First-principles data

Within r²SCAN, C2 Sc1 Sn2 Ti3 [P3m1] is found to have a plasma frequency of 3.96 eV, an RMS Fermi velocity of 4.98 ×10⁵ m/s, an interconnect figure of merit ρλ of 16.6 ×10⁻¹⁶ Ω m², a minimum plasma frequency of 2.51 eV, a max. plasma freq. of 4.51 eV and a resistivity–mean free path product along the best axis of 13.2 ×10⁻¹⁶ Ω m².
BaPt3AuGa [P-6m2] was studied in r²SCAN, where its plasma frequency equals 4.48 eV, its RMS Fermi velocity equals 6.94 ×10⁵ m/s, its interconnect figure of merit ρλ equals 17.8 ×10⁻¹⁶ Ω m², its minimum plasma frequency equals 3.13 eV, its max. plasma freq. equals 6.38 eV and its resistivity–mean free path product along the best axis equals 9.72 ×10⁻¹⁶ Ω m².
Ba1 Cu1 Pt1 Zn1 [R3m] was studied in r²SCAN, where its plasma frequency equals 4.17 eV, its RMS Fermi velocity equals 6.12 ×10⁵ m/s, its interconnect figure of merit ρλ equals 19.8 ×10⁻¹⁶ Ω m², its minimum plasma frequency equals 2.33 eV, its max. plasma freq. equals 4.83 eV and its resistivity–mean free path product along the best axis equals 15.8 ×10⁻¹⁶ Ω m².
Within r²SCAN, Ca4 Ga3 Ni2 [C2/m] is found to have a plasma frequency of 3.29 eV, an RMS Fermi velocity of 4.46 ×10⁵ m/s, an interconnect figure of merit ρλ of 22.7 ×10⁻¹⁶ Ω m², a minimum plasma frequency of 2.71 eV, a max. plasma freq. of 4.11 eV and a resistivity–mean free path product along the best axis of 16.6 ×10⁻¹⁶ Ω m².
Bi1 Fe1 Pd6 [Fm-3m] was studied in r²SCAN, where its plasma frequency equals 1.81 eV, its RMS Fermi velocity equals 3.55 ×10⁵ m/s and its interconnect figure of merit ρλ equals 56.2 ×10⁻¹⁶ Ω m².
Within r²SCAN, Ca2 Mg1 Pt2 [C2/c] is found to have a plasma frequency of 3.43 eV, an RMS Fermi velocity of 5.37 ×10⁵ m/s, an interconnect figure of merit ρλ of 23.8 ×10⁻¹⁶ Ω m², a minimum plasma frequency of 2.58 eV, a max. plasma freq. of 3.97 eV and a resistivity–mean free path product along the best axis of 18.3 ×10⁻¹⁶ Ω m².
Within r²SCAN, V1 Zn1 [P4/mmm] is found to have a plasma frequency of 3.68 eV, an RMS Fermi velocity of 3.81 ×10⁵ m/s, an interconnect figure of merit ρλ of 14.9 ×10⁻¹⁶ Ω m², a minimum plasma frequency of 3.47 eV, a max. plasma freq. of 3.78 eV and a resistivity–mean free path product along the best axis of 14.3 ×10⁻¹⁶ Ω m².
Ag2 In7 La3 [R-3m] was studied in r²SCAN, where its plasma frequency equals 3.25 eV, its RMS Fermi velocity equals 5.03 ×10⁵ m/s, its interconnect figure of merit ρλ equals 25.8 ×10⁻¹⁶ Ω m², its minimum plasma frequency equals 2.92 eV, its max. plasma freq. equals 3.40 eV and its resistivity–mean free path product along the best axis equals 23.4 ×10⁻¹⁶ Ω m².
Hf2Ti3Bi2 [C2/m] was studied in r²SCAN, where its plasma frequency equals 1.30 eV, its RMS Fermi velocity equals 1.70 ×10⁵ m/s, its interconnect figure of merit ρλ equals 54.9 ×10⁻¹⁶ Ω m², its minimum plasma frequency equals 1.21 eV, its max. plasma freq. equals 1.41 eV and its resistivity–mean free path product along the best axis equals 45.0 ×10⁻¹⁶ Ω m².
Mn2 P1 Pt8 [P4/mmm] was studied in r²SCAN, where its plasma frequency equals 4.57 eV, its RMS Fermi velocity equals 4.70 ×10⁵ m/s, its interconnect figure of merit ρλ equals 12.7 ×10⁻¹⁶ Ω m², its minimum plasma frequency equals 4.26 eV, its max. plasma freq. equals 4.71 eV and its resistivity–mean free path product along the best axis equals 12.3 ×10⁻¹⁶ Ω m².
Within r²SCAN, CrPtB [Cmcm] is found to have a plasma frequency of 3.07 eV, an RMS Fermi velocity of 3.13 ×10⁵ m/s, an interconnect figure of merit ρλ of 18.6 ×10⁻¹⁶ Ω m², a minimum plasma frequency of 1.63 eV, a max. plasma freq. of 4.56 eV and a resistivity–mean free path product along the best axis of 8.72 ×10⁻¹⁶ Ω m².
Rh1 Sc2 Y1 [Pnma] was studied in r²SCAN, where its plasma frequency equals 1.84 eV, its RMS Fermi velocity equals 1.80 ×10⁵ m/s, its interconnect figure of merit ρλ equals 28.4 ×10⁻¹⁶ Ω m², its minimum plasma frequency equals 1.75 eV, its max. plasma freq. equals 1.89 eV and its resistivity–mean free path product along the best axis equals 26.2 ×10⁻¹⁶ Ω m².
Sc4MgCu3 [Pmmm] was studied in r²SCAN, where its plasma frequency equals 3.88 eV, its RMS Fermi velocity equals 3.71 ×10⁵ m/s, its interconnect figure of merit ρλ equals 13.2 ×10⁻¹⁶ Ω m², its minimum plasma frequency equals 3.55 eV, its max. plasma freq. equals 4.40 eV and its resistivity–mean free path product along the best axis equals 10.8 ×10⁻¹⁶ Ω m².
Cu3 O16 P4 V1 [Pm] was studied in r²SCAN, where its plasma frequency equals 0.74 eV, its RMS Fermi velocity equals 1.77 ×10⁵ m/s, its interconnect figure of merit ρλ equals 174 ×10⁻¹⁶ Ω m², its minimum plasma frequency equals 0.02 eV, its max. plasma freq. equals 1.06 eV and its resistivity–mean free path product along the best axis equals 81.8 ×10⁻¹⁶ Ω m².
Within r²SCAN, Ag3 Al3 Sr1 [P2₁/m] is found to have a plasma frequency of 3.73 eV, an RMS Fermi velocity of 6.35 ×10⁵ m/s, an interconnect figure of merit ρλ of 23.8 ×10⁻¹⁶ Ω m², a minimum plasma frequency of 3.14 eV, a max. plasma freq. of 4.21 eV and a resistivity–mean free path product along the best axis of 19.8 ×10⁻¹⁶ Ω m².
SrRh3Al2 [P6/mmm] was studied in r²SCAN, where its plasma frequency equals 5.20 eV, its RMS Fermi velocity equals 6.63 ×10⁵ m/s, its interconnect figure of merit ρλ equals 13.4 ×10⁻¹⁶ Ω m², its minimum plasma frequency equals 3.32 eV, its max. plasma freq. equals 7.69 eV and its resistivity–mean free path product along the best axis equals 6.86 ×10⁻¹⁶ Ω m².
Within r²SCAN, Al2 Au1 Rh1 [Cm] is found to have a plasma frequency of 3.82 eV, an RMS Fermi velocity of 5.34 ×10⁵ m/s, an interconnect figure of merit ρλ of 19.4 ×10⁻¹⁶ Ω m², a minimum plasma frequency of 2.79 eV, a max. plasma freq. of 4.42 eV and a resistivity–mean free path product along the best axis of 13.9 ×10⁻¹⁶ Ω m².
Within r²SCAN, Sr2Au4InGe3 [P-4m2] is found to have a plasma frequency of 4.95 eV, an RMS Fermi velocity of 7.52 ×10⁵ m/s, an interconnect figure of merit ρλ of 15.5 ×10⁻¹⁶ Ω m², a minimum plasma frequency of 4.18 eV, a max. plasma freq. of 5.29 eV and a resistivity–mean free path product along the best axis of 13.4 ×10⁻¹⁶ Ω m².
Ni2 Pd2 Zn3 [R-3m] was studied in r²SCAN, where its plasma frequency equals 5.16 eV, its RMS Fermi velocity equals 5.17 ×10⁵ m/s, its interconnect figure of merit ρλ equals 10.1 ×10⁻¹⁶ Ω m², its minimum plasma frequency equals 4.93 eV, its max. plasma freq. equals 5.27 eV and its resistivity–mean free path product along the best axis equals 9.85 ×10⁻¹⁶ Ω m².
Within r²SCAN, La4Ir2Ag5 [P2/m] is found to have a plasma frequency of 2.42 eV, an RMS Fermi velocity of 3.60 ×10⁵ m/s, an interconnect figure of merit ρλ of 33.3 ×10⁻¹⁶ Ω m², a minimum plasma frequency of 1.98 eV, a max. plasma freq. of 2.87 eV and a resistivity–mean free path product along the best axis of 24.8 ×10⁻¹⁶ Ω m².
Ga6 Zn5 [C2/m] was studied in r²SCAN, where its plasma frequency equals 6.07 eV, its RMS Fermi velocity equals 10.1 ×10⁵ m/s, its interconnect figure of merit ρλ equals 14.4 ×10⁻¹⁶ Ω m², its minimum plasma frequency equals 5.31 eV, its max. plasma freq. equals 6.63 eV and its resistivity–mean free path product along the best axis equals 12.2 ×10⁻¹⁶ Ω m².
Ir2 Pd1 Sc3 [P4/mmm] was studied in r²SCAN, where its plasma frequency equals 4.74 eV, its RMS Fermi velocity equals 6.24 ×10⁵ m/s, its interconnect figure of merit ρλ equals 15.0 ×10⁻¹⁶ Ω m², its minimum plasma frequency equals 3.30 eV, its max. plasma freq. equals 6.76 eV and its resistivity–mean free path product along the best axis equals 8.05 ×10⁻¹⁶ Ω m².
Within r²SCAN, Sc4Ru2RhIn [R-3m] is found to have a plasma frequency of 4.05 eV, an RMS Fermi velocity of 4.23 ×10⁵ m/s, an interconnect figure of merit ρλ of 13.6 ×10⁻¹⁶ Ω m², a minimum plasma frequency of 4.02 eV, a max. plasma freq. of 4.06 eV and a resistivity–mean free path product along the best axis of 13.3 ×10⁻¹⁶ Ω m².
Au3 Ba2 Sb4 Zn1 [P-4m2] was studied in r²SCAN+rVV10, where its plasma frequency equals 3.99 eV, its RMS Fermi velocity equals 8.40 ×10⁵ m/s, its interconnect figure of merit ρλ equals 28.2 ×10⁻¹⁶ Ω m², its minimum plasma frequency equals 1.90 eV, its max. plasma freq. equals 4.69 eV and its resistivity–mean free path product along the best axis equals 20.9 ×10⁻¹⁶ Ω m².